Simulation summary

Task: estimate the r²SCAN result for 1:2 ordered perovskite Ba3CaO9Ta2 (+3% shear strain between [1-100] and [11-20]).
Answer: lowest optical phonon frequency at Γ (imaginary shown as negative) 54.62 cm-1, direction-averaged optical dielectric constant 4.211 and directionally averaged long-wavelength refractive index 2.052

Q: What does r2SCAN+rVV10 give for Br6IrSb (C2)?
A: The Vzz at the Sb nucleus is 5.64 ×10²¹ V/m², the asymmetry parameter of the electric field gradient at Sb is 0.10, the size of the Sb NMR quadrupolar coupling CQ is 74.1 MHz and the position of the highest-frequency peak in the antimony NQR spectrum is 22.2 MHz.

Q: What does r²SCAN give for Cs2Cu3F12Zr (P21/m)?
A: The bandgap pressure coefficient αP is -63.7 meV/GPa, the computed bandgap volume deformation potential αV is 2.78 eV, the computed V(∂Eg^dir/∂V) is 2.93 eV, the logarithmic derivative of the magnetic moment with respect to volume is 0.00 and the bulk modulus is 43.7 GPa.

Task: estimate the r²SCAN result for AlCu2Pd (F-43m).
Answer: plasma energy 8.81 eV, rms electron group velocity at EF 11.2 ×10⁵ m/s and electrical resistivity times electron MFP 7.09 ×10⁻¹⁶ Ω m²

Task: estimate the r²SCAN result for the (001) surface of Mg5Zn2 (C2/c) (ending in Mg over Zn).
Answer: outward relaxation of surface Mg atoms relative to the slab center -0.52 angstrom

Task: estimate the r2SCAN+rVV10 result for Ca2CuNiSn4 (Amm2).
Answer: D(E) averaged from about 0.2 eV below to about 0.2 eV above EF 0.354 states/eV per atom

Q: What does r²SCAN give for CuGaScTi (F-43m)?
A: The reflection dip wavelength λ_dip is 540 nm and the reflectivity at the bottom of the spectral dip is 39 %.

Q: What does r2SCAN+U give for MoO4Zr (I41/amd)?
A: The electron effective mass mn* (density of states) is 2.3 m₀, the 300 K effective density of conduction-band states NC is 8.9e+19 cm^-3, the energy difference from the first conduction band to the next with the same spin is 0.00 eV, the energy offset to the CBM of the other spin channel is 0.51 eV, the hole effective mass is 2.1 m₀ and the density of states effective mass of holes is 3.2 m₀.

Q: What does r2SCAN+rVV10 with HSE06 band edges give for the I(Se) defect in Na3Se4Si (P21/c) (site 4e at 0.14 0.68 0.58, in the growth that favours it most) (remark: further charges may be stable)?
A: The defect formation energy ΔHD,q (q = +1, EF = EV) is 0.26 eV.

Q: What does HSE06 + spin-orbit coupling give for hole-type charge carriers in As4Se7Sn (P-3m1)?
A: The S (600 K, doping 1e+18 cm⁻³) is 79 uV/K, the S (600 K, doping 1e+19 cm⁻³) is 376 uV/K and the S (600 K, doping 1e+20 cm⁻³) is 197 uV/K.

Q: What does GGA-PBEsol give for CsCuF3 (1 0 1) (P4/mbm) (6.7 Å film)?
A: The highest spin moment of any atom is 0.477 μB.

Task: estimate the r²SCAN result for amorphous Fe–Co–Zr–B (58 at.% Fe, 16 at.% Co, 5 at.% Zr and 21 at.% B) (remark: a learned potential made the glass).
Answer: harmonic phonon specific heat at 500 K 0.480 J g⁻¹ K⁻¹ and harmonic phonon specific heat at 600 K 0.489 J g⁻¹ K⁻¹

Q: What does r2SCAN + spin-orbit coupling give for holes in Al2Si4O10(O2) (P-1) (remark: The holes are so heavy that they may hop rather than move in bands, which the calculation assumes)?
A: The peak relaxation-time-normalized power factor at 300 K is 0.31 ×10¹⁰ W/(m K² s), the peak relaxation-time-normalized power factor at 600 K is 0.16 ×10¹⁰ W/(m K² s) and the peak relaxation-time-normalized power factor at 900 K is 0.11 ×10¹⁰ W/(m K² s).

Q: What does r2SCAN+rVV10 with HSE06 band edges give for the Cl(Se) defect in Se3Zr (P21/m) (site 2e at 0.74 0.25 0.45, in the growth that favours it most) (remark: further charges may be stable)?
A: The formation energy for EF in the middle of the band gap is 0.47 eV.

Q: What does r²SCAN give for BeCrS7Sm3 (P63)?
A: The conduction-band effective mass parallel to the ab plane is 9.0 m₀ and the electron effective mass me* along the c direction is 1.5 m₀.

Q: What does r²SCAN give for Ge2IrY (Immm)?
A: The Y-4d N(EF) per eV per Y atom is 0.38, the Ir-5d N(EF) per eV per Ir atom is 0.30, the Ge-4s N(EF) per eV per Ge atom is 0.021 and the Ge-4p N(EF) per eV per Ge atom is 0.18.

Task: estimate the r2SCAN+rVV10 with HSE06 band edges result for the P-4m2 InGaSb2(001) [zincblende (100)]/I-4 InPS4(100) interface.
Answer: valence band offset Ev(InGaSb2) − Ev(InPS4) 2.01 eV and conduction band offset Ec(InGaSb2) − Ec(InPS4) -1.34 eV

Q: What does optB88-vdW give for GeInMg2Sr (I4mm) (remark: doubtful: it includes the strain energy of another functional's geometry)?
A: The formation energy is -0.5 eV per atom.

Task: estimate the r²SCAN result for In6Ni6Sc (Immm).
Answer: cell volume per atom 16 Å^3/atom

Q: What does r2SCAN+rVV10 give for In2P4Sr3 (Pnnm)?
A: The mean on-site interatomic force constant (IFC) for Sr is 78 N/m, the mean on-site interatomic force constant (IFC) for In is 123 N/m and the mean on-site interatomic force constant (IFC) for P is 111 N/m.

Task: estimate the r²SCAN result for LiTaF6 (Fm-3m).
Answer: shortest Ta–F distance 1.90 angstrom and shortest Li–F distance 2.01 angstrom

Task: estimate the r²SCAN result for In4Mg5 (I4/mmm).
Answer: cell volume per atom 23 Å^3/atom

Q: What does r²SCAN give for Fe7Zr2 (C2/m)?
A: The plasma energy is 2.98 eV, the rms electron group velocity at EF is 2.84 ×10⁵ m/s, the electrical resistivity times electron MFP is 18.4 ×10⁻¹⁶ Ω m², the min. plasma freq. is 2.76 eV, the ωp,max is 3.13 eV and the ρλ product along the best axis is 17.0 ×10⁻¹⁶ Ω m².

Q: What does r²SCAN give for AlO4Ta (0 1 0) (C2/m) (AlO4Ta termination above AlO4Ta, from the bulk band edges)?
A: The surface ionization potential (IP) is 7.3 eV.

Task: estimate the r2SCAN+rVV10 result for AsO4W (Pna21).
Answer: ρ 6.93 g cm⁻³, ΔE vs. competing phases 136 meV/atom, cohesive energy per atom 5.59 eV per atom and density of states at the Fermi energy 0.18 per eV per atom

Task: estimate the HSE06 + spin-orbit coupling result for BaAgP (P63/mmc).
Answer: S (undoped, 600 K) 274 uV/K and S (undoped, 900 K) 194 uV/K

Task: estimate the r2SCAN+U result for CrGeMnO6 (1 1 0) (P42nm) (3 O termination above Mn2Cr2Ge2O6, from the bulk band edges).
Answer: surface ionization potential (IP) 7.3 eV

Q: What does r2SCAN+U and HSE06 give for Ca6Ni5O15 (P21)?
A: The stiffness coefficient c44 is 46.2 GPa, the stiffness coefficient c55 is 84.6 GPa, the stiffness coefficient c66 is 61.2 GPa, the stiffness coefficient c15 is -12.3 GPa, the stiffness coefficient c25 is -0.3 GPa and the stiffness coefficient c35 is -26.8 GPa.

Task: estimate the r²SCAN result for RuTa7 (Im-3m).
Answer: compression modulus 215 GPa

Task: estimate the r²SCAN result for the B(C) defect (site 1 of 4) in CSi2 (Cm) (1 in 12).
Answer: D(E) averaged from about 0.4 eV below to about 0.4 eV above EF 0.086 states/eV per atom

Task: estimate the r2SCAN+rVV10 with HSE06 band edges result for the Fd-3m MgSc2S4(100)/Pnma Ca2Ge(001) interface, fit 2.
Answer: valence band offset Ev(MgSc2S4) − Ev(Ca2Ge) -2.39 eV and conduction band offset Ec(MgSc2S4) − Ec(Ca2Ge) -0.477 eV

Q: What does r2SCAN+rVV10 give for amorphous Ag–Ge–Te–S (25 at.% Ag, 36 at.% Ge, 31 at.% Te and 8 at.% S) (remark: a learned potential made the glass)?
A: The mass density is 6.223 g cm⁻³, the tensile modulus is 38.429 GPa, the average coordination number is 4.283, the mean bond length ⟨d⟩ is 2.719 angstrom and the formation energy relative to the pure elements is 0.032 eV per atom.